Calculated properties

HfMgSc2As4 in P2/m
functional: r2SCAN
Sc 3d partial density of states at the Fermi level per eV per Sc atom: 0.14
Hf 5d partial density of states at the Fermi level per eV per Hf atom: 0.21
As 4s partial density of states at the Fermi level per eV per As atom: 0.001
As 4p partial density of states at the Fermi level per eV per As atom: 0.10

Sc2Ge in Pnma
functional: r2SCAN
Sc 3d partial density of states at the Fermi level per eV per Sc atom: 0.55
Ge 4s partial density of states at the Fermi level per eV per Ge atom: 0.004
Ge 4p partial density of states at the Fermi level per eV per Ge atom: 0.064

FeCrB in Ima2
functional: r2SCAN
Cr 3d partial density of states at the Fermi level per eV per Cr atom: 0.45
Fe 3d partial density of states at the Fermi level per eV per Fe atom: 0.50
B 2p partial density of states at the Fermi level per eV per B atom: 0.091

Bi2FeNb4 in I4/mcm
functional: r2SCAN
Nb 4d partial density of states at the Fermi level per eV per Nb atom: 0.50
Fe 3d partial density of states at the Fermi level per eV per Fe atom: 0.60
Bi 6s partial density of states at the Fermi level per eV per Bi atom: 0.008
Bi 6p partial density of states at the Fermi level per eV per Bi atom: 0.081